First-principles data

## Ca-Ag-Zn compound Ca₂AgZn₂ in C2/c, #15
r²SCAN results
elastic constant (C44): 17.2 GPa
elastic constant (C55): 29.4 GPa
elastic constant (C66): 8.5 GPa
elastic constant (C15): -10.7 GPa
elastic constant (C25): -0.3 GPa
elastic constant (C35): -1.5 GPa

## Sr-Zn-Ga compound Sr₆ZnGa in I4/mmm, #139
r²SCAN results
elastic constant (C11): 33.0 GPa
elastic constant (C12): 11.7 GPa
elastic constant (C13): 10.7 GPa
elastic constant (C33): 30.5 GPa
elastic constant (C44): 11.5 GPa
elastic constant (C66): 19.0 GPa

## silver tantalum telluride (AgTa₂Te₄) in Pm, #6
r²SCAN+rVV10 results
elastic constant (C44): 20.1 GPa
elastic constant (C55): 14.8 GPa
elastic constant (C66): 46.8 GPa
elastic constant (C15): -1.1 GPa
elastic constant (C25): -4.4 GPa
elastic constant (C35): -7.6 GPa

## strontium calcium tantalum oxide (Sr₄CaTa₃O₁₂) in Im-3m, #229
r²SCAN results
elastic constant (C11): 328 GPa
elastic constant (C12): 78.3 GPa
elastic constant (C44): 63.2 GPa

## calcium aluminum silicide (Ca₃Al₂Si₄) in C2/m, #12
r²SCAN results
elastic constant (C44): 40.0 GPa
elastic constant (C55): 45.1 GPa
elastic constant (C66): 50.6 GPa
elastic constant (C15): 4.8 GPa
elastic constant (C25): -8.5 GPa
elastic constant (C35): -3.5 GPa

## Zr-Zn-In compound Zr₄Zn₂In₅ in P2/m, #10
r²SCAN results
elastic constant (C11): 175 GPa
elastic constant (C12): 56.0 GPa
elastic constant (C13): 61.5 GPa
elastic constant (C22): 156 GPa
elastic constant (C23): 74.1 GPa
elastic constant (C33): 168 GPa

## manganese titanium selenide (MnTi₅Se₁₀) in P-1, #2
r²SCAN results
elastic constant (C24): 8.7 GPa
elastic constant (C25): -2.7 GPa
elastic constant (C26): -0.7 GPa
elastic constant (C34): 19.8 GPa
elastic constant (C35): 3.8 GPa
elastic constant (C36): -1.0 GPa

## Ag₂VO₂(AsO₄) in P-1, #2
r²SCAN results
elastic constant (C44): 20.3 GPa
elastic constant (C55): 14.8 GPa
elastic constant (C66): 26.3 GPa
elastic constant (C14): -8.9 GPa
elastic constant (C15): 7.9 GPa
elastic constant (C16): -8.9 GPa

## Sm₂Cu(SO₄)₂(TeO₃)₂ in P-1, #2
r²SCAN results
elastic constant (C11): 121 GPa
elastic constant (C12): 24.5 GPa
elastic constant (C13): 41.5 GPa
elastic constant (C22): 103 GPa
elastic constant (C23): 39.1 GPa
elastic constant (C33): 84.8 GPa

## Ce-Ru-Al compound Ce₃Ru₄Al₁₂ in P6₃/mmc, #194
r²SCAN results
elastic constant (C11): 244 GPa
elastic constant (C12): 88.5 GPa
elastic constant (C13): 48.6 GPa
elastic constant (C33): 236 GPa
elastic constant (C44): 77.3 GPa

## platinum manganese silicide (Pt₂MnSi) in Cmcm, #63
r²SCAN results
elastic constant (C11): 201 GPa
elastic constant (C12): 156 GPa
elastic constant (C13): 153 GPa
elastic constant (C22): 250 GPa
elastic constant (C23): 131 GPa
elastic constant (C33): 377 GPa

## vanadium sulfide (V₃S₅) in P1, #1
r²SCAN results
elastic constant (C44): 47.3 GPa
elastic constant (C55): 61.6 GPa
elastic constant (C66): 45.5 GPa
elastic constant (C14): 5.6 GPa
elastic constant (C15): 0.9 GPa
elastic constant (C16): 3.0 GPa